The (010) surface of Ba2TiS4 (Pnma) (ending in S over Ba2TiS2) was studied in r2SCAN+rVV10, where its outer atoms move out from slab middle (S) equals -0.11 Å.
Within r²SCAN, the (100) surface of CaPd2F11 (I4/mcm) (ending in half a plane of CaF over 2 F) (remark: The work function lies outside the usual range, so it may be wrong) is found to have an outer atoms move out from slab middle (F) of -0.03 Å and an outer atoms move out from slab middle (Ca) of -1.59 Å.
the monoclinic K3BAs2 (110) surface (C2/c) (terminated by As over K) was studied in r2SCAN+rVV10, where its outer atoms move out from slab middle (As) equals -0.22 Å.
Within r²SCAN, the fergusonite neodymium niobate (110) surface (terminated by NdO over O) is found to have an outer atoms move out from slab middle (O) of 0.17 Å and an outer atoms move out from slab middle (Nd) of -0.28 Å.
Within r²SCAN, the (101) surface of NbRh (Pmma) (ending in Rh over Nb) is found to have an outer atoms move out from slab middle (Rh) of -0.15 Å.
Within r²SCAN, the cubic Al4Pt13Y6 (110) surface (Im-3m) (terminated by half a layer of Al over Pt) is found to have an outer atoms move out from slab middle (Al) of -0.20 Å.
The (0001) surface of CdCl2-type NiI2 (R-3m) (ending in I over Ni) was studied in r2SCAN+U+rVV10, where its outer atoms move out from slab middle (I) equals 0.00 Å.
Within r²SCAN, the cubic Ni7Fe (110) surface (Fm-3m) (terminated by half a layer of Ni over FeNi3) is found to have an outer atoms move out from slab middle (Ni) of -0.15 Å.
Within r2SCAN+rVV10, the monoclinic VRbP2S7 (10-1) surface (C2) (terminated by S over P, S, S and RbVS) is found to have an outer atoms move out from slab middle (S) of -1.16 Å.